Calculated properties

r2SCAN predicts that Mg3 O6 Se1 (R-3, no. 148) (remark: without LO-TO splitting) has a highest-frequency Γ mode without LO–TO splitting of 772 cm⁻¹.